| formula | space group | case | method | remark | formation energy with Fermi level in mid gap [eV] |
|---|---|---|---|---|---|
| RbLiHfS3 | Cmcm | Hf vacancy, in the growth that favours it most | r2SCAN with HSE06 band edges | further charges may be stable | 2.27 |
| TaZn₂N₃ | Cmc2₁ | N-site vacancy (VN), Wyckoff position 8b (0.16, 0.17, 0.38), chemical potentials fixed by the host's decomposition products | r2SCAN with HSE06 band edges | - | 2.06 |
| TeSe2 | R-3m | Se vacancy, in the growth that favours it most | r2SCAN+rVV10 with HSE06 band edges | further charges may be stable | 0.52 |
| Mg₃N₂ | Ia3̄ | substitutional Li impurity at the Mg site (LiMg), growth conditions giving the lowest defect formation energy | r2SCAN with HSE06 band edges | further charges may be stable | 1.42 |
| BeZn₃Te₄ | I4̄2m | Be-site vacancy (VBe), growth conditions giving the lowest defect formation energy | r2SCAN+rVV10 with HSE06 band edges | - | -0.19 |
| C₁₉H₂₀O | Cmc2₁ | substitutional F impurity at the O site (FO), atomic chemical potentials pinned by the products of host decomposition | r2SCAN+rVV10 with HSE06 band edges | - | 1.43 |
| Ca₂Sb₂O₇ | Imma | substitutional Li impurity at the Ca site (LiCa), Wyckoff site 4a, (x, y, z) = (0, 0, 0), atomic chemical potentials minimizing the defect formation energy | r2SCAN with HSE06 band edges | further charges may be stable | 1.18 |
| Fr₃LuP₂O₈ | P3̄m1 | substitutional F impurity at the O site (FO), 2d (1/3, 2/3, z) with z = 0.87, growth limit where the defect's ΔHf is lowest | r2SCAN with HSE06 band edges | - | 0.51 |
| Cu2HgSnSeS3 | Cm | S on Se's site, in the growth that favours it most | r2SCAN with HSE06 band edges | Its formation energy is below zero at every Fermi level, so either the crystal takes up this defect in bulk, or a competing phase that would limit it isn't listed | -0.13 |
| Zn₂MgO₃ | Imm2 | O self-interstitial (Oᵢ), growth conditions giving the lowest defect formation energy | r2SCAN with HSE06 band edges | further charges may be stable | 3.06 |
| benitoite-type MgKP₃O₉ | - | substitutional F impurity at the O site (FO), 12l site at (0.07, 0.41, 0.12), under the defect's most favorable growth conditions | r2SCAN with HSE06 band edges | - | 1.29 |
| Te2Se | P63mc | Se vacancy, in the growth that favours it most | r2SCAN+rVV10 with HSE06 band edges | further charges may be stable | 0.54 |
| La2Ta3O8S2 | Pnnm | interstitial H, in the growth that favours it most | r2SCAN with HSE06 band edges | - | 1.52 |
| Ga₂CaSe₄ | I422 | Ga-on-Ca antisite (GaCa), growth conditions giving the lowest defect formation energy | r2SCAN+rVV10 with HSE06 band edges | - | 1.07 |
| BeZnTe₂ | Pmn2₁ | substitutional F impurity at the Te site (FTe), Wyckoff site 2a, (x, y, z) = (0, 0.1, 0.38), atomic chemical potentials minimizing the defect formation energy | r2SCAN+rVV10 with HSE06 band edges | - | 2.28 |
| Bi₃LaTe₆ | P2₁/m | substitutional F impurity at the Te site (FTe), 2e site, x = 0.97, y = 0.25, z = 0.11, in the growth limit that most favours the defect | r2SCAN+rVV10 with HSE06 band edges | - | 1.07 |